| Crystal | Symmetry | Theory | ΔE_f [eV atom⁻¹] |
|---|---|---|---|
| NbSi5C4Ge2 | P3m1 | PBEsol | 0.18 |